Simulation summary

Calculations on CrTaTi [P4122, no. 91] with DFT-r2SCAN yield a computed E_gap of 0.00 eV.